Calculated properties

C2H6CsF2Ga (space group C2/c) by r2SCAN+rVV10 → unit cell volume (Z = 8) 1246 Å³
YPd2Ge2 (space group I4/mmm) by PBEsol → unit cell volume 178.1 Å³, number of atoms in the cell 10
TiMnCoSn (space group F-43m) by r2SCAN+rVV10 → unit cell volume (16 atoms) 216.6 Å³
BaMgPH (space group P3m1) by PET-OMat-S (machine-learned potential) → volume of the unit cell 86.19 Å³, number of formula units Z 1, volume per atom 21.55 Å³
WMoO6 (space group P4/mmm) by AM05+U → unit cell volume 109.5 Å³, number of atoms in the cell 8
V4GaSn (space group P4/mmm) by r2SCAN → unit cell volume (Z = 1) 91.26 Å³
TiMoTe4 (space group P-6m2) by rVV10 → conventional cell volume 164.9 Å³, number of atoms in the cell 6
Nb2Mo4IrRh (space group Pm) by PET-MAD-S 1.6 (machine-learned potential) → unit-cell volume (Z = 1) 126.5 Å³
B19 MoPt by PBEsol → cell volume V 59.50 Å³, number of atoms in the cell 4, volume per atom 14.87 Å³
CsCl-type RhIn (space group Pm-3m) by MACE-MPA-0 (machine-learned potential) → unit cell volume (Z = 1) 33.95 Å³
Si5GeP8 (space group Pm) by PET-MAD-S 1.6 (machine-learned potential) → unit-cell volume (14 atoms) 288.8 Å³
Sc2N (space group P6_3mc) by PET-MAD-S 1.6 (machine-learned potential) → unit-cell volume (6 atoms) 95.33 Å³
rhombohedral barium titanate by r2SCANh → unit cell volume (hexagonal axes, Z = 3) 193.9 Å³
NiBiSe (space group P2_13) by AM05 → volume of the conventional unit cell 237.8 Å³, number of atoms in the cell 12
CsHTe·H2O (space group Cm) by r2SCAN → cell volume V (12 atoms) 286.3 Å³
2H-tungsten disulfide (space group P6_3/mmc) by rev-vdW-DF2 → unit cell volume 108.6 Å³, number of formula units Z 2, volume per atom 18.09 Å³
Hg2O (space group P3121) by r2SCAN+rVV10 → unit cell volume 168.2 Å³, number of formula units Z 3, volume per atom 18.69 Å³
Nb5Ge3 (space group I4/mcm) by r2SCAN → volume of the unit cell 537.9 Å³, number of atoms in the cell 32
RbGaAsH (space group P3m1) by PET-OMat-S (machine-learned potential) → unit cell volume (Z = 1) 95.34 Å³
TmAu2 (space group I4/mmm) by BEEF-vdW → volume of the conventional unit cell (6 atoms) 126.2 Å³
PbSiGe6 (space group Amm2) by GFN1-xTB (tight binding) → conventional cell volume 416.7 Å³, number of atoms in the cell 16
Zn6Se5Te (space group P3m1) by Stillinger-Weber (force field) → unit cell volume (Z = 1) 286.0 Å³
TaFe4Hg (space group F-43m) by MACE-MPA-0 (machine-learned potential) → unit cell volume (24 atoms) 330.6 Å³
La2Zn3Ge (space group Pmm2) by PET-MAD-S 1.6 (machine-learned potential) → conventional cell volume (6 atoms) 139.4 Å³
CaCeUO6 (space group P3m1) by r2SCAN+U → unit cell volume (9 atoms) 118.7 Å³, volume per atom 13.19 Å³
LaSeS (space group P2_1/c) by r2SCAN → conventional cell volume 295.2 Å³, number of formula units Z 4
SiC3 (space group Pnnm) by r2SCAN+rVV10 → unit cell volume 150.7 Å³, number of atoms in the cell 16
hcp copper (space group P6_3/mmc) by PET-OMat-S (machine-learned potential) → cell volume 23.61 Å³, number of atoms in the cell 2
S (sulfur) (space group P3_221) by SevenNet-0 (machine-learned potential) (remark: doubtful: it relaxed to a cell whose proportions differ from the given one's by over 8%) → unit cell volume (3 atoms) 96.05 Å³
NaHg (space group Cmcm) by PBE → cell volume 424.6 Å³, number of formula units Z 8
NiPdPtCu (space group I-4m2) by r2SCAN → conventional cell volume (Z = 2) 105.5 Å³, volume per atom 13.19 Å³
L12 Pd3Cu by PET-OMAD-S (machine-learned potential) → volume of the conventional unit cell (4 atoms) 55.24 Å³